First-principles data

compound & symmetry & method & result \\
\hline
triclinic C$_{14}$H$_{12}$Ag$_2$F$_6$N$_4$O$_4$ & #2 & r2SCAN+D3(BJ) & volume of the unit cell (42 atoms) 431.6 Å³ \\
B33 zirconium cobalt & - & r2SCAN+rVV10 & volume of the unit cell (Z = 4) 129.8 Å³ \\